{"formula": "TaTiO4", "sg": "Pmmm", "xc": "PBEsol", "remark": "doubtful", "unit-cell volume (Z = 2) [Å³]": 133.7}